TaNbAsP (Pm), 2 + 2 superlattice / r2SCAN / average distance between Nb and its 6 nearest neighbours: 2.582 angstrom / average distance between Ta and its 6 nearest neighbours: 2.579 angstrom